First-principles data

Pb6Sb2AsI3 [C2/m, No. 12] was studied in r2SCAN+rVV10, where its states at the Fermi level equals 0.007 per eV per atom.